crystal, symmetry, functional, vibrational entropy (50 K) [J/(mol K)], vibrational entropy (100 K) [J/(mol K)], vibrational entropy (200 K) [J/(mol K)], vibrational entropy (298 K) [J/(mol K)], vibrational entropy (600 K) [J/(mol K)], vibrational entropy (1000 K) [J/(mol K)]
CrY3O6, R-3, r²SCAN+U, 8, 36, 113, 184, 336, 459
Gd2GeO5, Pnma, r²SCAN, 12.0, 43.2, 109.6, 166.4, 287.2, 384.8